## MgAg2ZrSe4 (space group I-42m, #121)
DFT (PBEsol) results
unit cell volume (Z = 2): 424.5 Å³

## NaPS3 (space group Cc, #9)
r2SCAN meta-GGA results
unit cell volume: 487.4 Å³
number of atoms in the cell: 20
volume per atom: 24.37 Å³

## WRuIrCo (space group Pmmm, #47)
optB88-vdW results
unit cell volume (4 atoms): 54.51 Å³

## Ni5Pt3Pd6Al2 (space group C2, #5)
EAM (force field) results
unit cell volume (Z = 2): 439.3 Å³

## HgBeZnTe3 (space group P3m1, #156)
HSE06 hybrid DFT results
unit cell volume: 172.6 Å³
number of atoms in the cell: 6

## ScBeC2 (space group P4/nmm, #129)
r2SCAN meta-GGA results
unit cell volume (Z = 2): 75.20 Å³
volume per atom: 9.400 Å³

## chalcopyrite LiGaTe2 (space group I-42d)
AM05 results
unit cell volume: 479.0 Å³
number of atoms in the cell: 16

## Sb2S3 (space group R-3m)
PET-OMat-S+D3(BJ) (machine-learned potential) results
unit cell volume (hexagonal axes): 357.9 Å³
number of atoms in the cell: 15
volume per atom: 23.86 Å³

## Sr2Ca2SnSe5 (space group C2, #5)
r2SCAN meta-GGA results
unit cell volume: 572.0 Å³
number of formula units Z: 2
volume per atom: 28.60 Å³

## La4O4TeSe (space group P2/m, #10)
SevenNet-0 (machine-learned potential) results
unit cell volume: 219.7 Å³
number of formula units Z: 1

## SrLaFe2O6 (space group R32, #155)
r2SCAN+U results
unit cell volume (hexagonal axes): 353.7 Å³
number of formula units Z: 3

## BaCu2S2 (space group I4/mmm)
MACE-MPA-0 (machine-learned potential) results
unit cell volume (Z = 2): 197.7 Å³